Computed values

With r2SCAN+rVV10, we obtain for trigonal La3P2I (P-3m1) a net moment of 0.00 μB/formula unit. Calculations on tetragonal RuCr2Nb3 (P4/mmm) with DFT-r2SCAN yield a magnetic moment of 0.77 μB per formula unit. With DFT-PBE, we obtain for orthorhombic TaHf2N4 (Cmmm) a net moment of 0.00 μB/formula unit. With DFT-r2SCAN, we obtain for monoclinic NbLi2O3 (C2/m) a total spin moment of 0.00 μB/formula unit. With mBEEF, we obtain for tetragonal Pt8Co (I4/mmm) a magnetic moment of 3.38 μB per formula unit. Calculations on cubic PbPdSi (P2_13) with DFT-r2SCAN yield a magnetic moment of 0.00 μB per formula unit. Calculations on B2 FeRh (Pm-3m) with DFT-r2SCAN yield a magnetic moment of 4.4 μB/formula unit. Calculations on V7B6S6 (R-3) with DFT-PBE yield a total magnetic moment of 1.99 μB per formula unit. Calculations on tetragonal Fe2Mn2Se5 (P-4) with DFT-r2SCAN yield a magnetic moment per formula unit of 0.00 μB. With DFT-r2SCAN, we obtain for hexagonal NbScN2 (P6_3/mmc) a net magnetisation per formula unit of 0.00 μ_B. With DFT-r2SCAN, we obtain for Hf3GeB4 (R-3m) a magnetic moment of 0.00 μB/formula unit. Calculations on tetragonal ZnBa5I4 (I4/m) with r2SCAN+rVV10 yield a magnetic moment of 0.00 μB per formula unit.